DFT results

Crystal & Space group & Functional & Remark & Piezoelectric charge coefficient d31 [pC/N] & Piezoelectric charge coefficient d32 [pC/N] & Piezoelectric charge coefficient d33 [pC/N] & Piezoelectric charge coefficient d35 [pC/N] \\
\hline
CaHAsO4·2H2O & Cc & r²SCAN+rVV10 and r²SCAN & signs depend on the cell's orientation & 1.2 & 1.2 & -4.9 & 5.4 \\